{"compound": "AlCu2Ca", "space_group": "R-3m", "method": "PET-OMat-S (machine-learned potential)", "unit-cell volume (hexagonal axes) [Å³]": 233.6, "number of atoms in the cell": 12}
{"compound": "InAl3N2As2", "space_group": "Cmm2", "method": "OFR2", "remark": "doubtful: it relaxed to a cell whose proportions differ from the given one's by over 8%", "cell volume V (16 atoms) [Å³]": 269.3}
{"compound": "ThLa2B2N4", "space_group": "Immm", "method": "r2SCAN", "volume of the unit cell [Å³]": 250.6, "number of atoms in the cell": 18}
{"compound": "Bi2AgLa", "space_group": "P4/nmm", "method": "r2SCAN", "volume of the unit cell [Å³]": 229.3, "number of atoms in the cell": 8}
{"compound": "Nb2Ta2TiHfC6", "space_group": "P3m1", "method": "PBEsol", "volume of the conventional unit cell [Å³]": 132.0, "number of formula units Z": 1}
{"compound": "HfSc2N2", "space_group": "Immm", "method": "HSE06", "unit-cell volume (Z = 2) [Å³]": 138.7}
{"compound": "NiTi2", "space_group": "I4/mmm", "method": "HSE06", "unit-cell volume (6 atoms) [Å³]": 86.27}
{"compound": "InAlO3", "space_group": "Cm", "method": "PBE", "volume of the conventional unit cell (20 atoms) [Å³]": 231.8}
{"compound": "Fe4YLa", "space_group": "F-43m", "method": "r2SCAN", "conventional cell volume [Å³]": 412.3, "number of atoms in the cell": 24, "volume per atom [Å³]": 17.18}
{"compound": "YV2Ga2", "space_group": "I4/mmm", "method": "HISS", "volume of the unit cell [Å³]": 173.2, "number of atoms in the cell": 10, "volume per atom [Å³]": 17.32}
{"compound": "GeZr6C6Sn", "space_group": "R3m", "method": "MACE-MPA-0 (machine-learned potential)", "volume of the conventional unit cell (hexagonal axes) [Å³]": 740.3, "number of formula units Z": 3}
{"compound": "AuMgBa2", "space_group": "P3m1", "method": "rSCAN", "unit cell volume [Å³]": 178.8, "number of atoms in the cell": 4}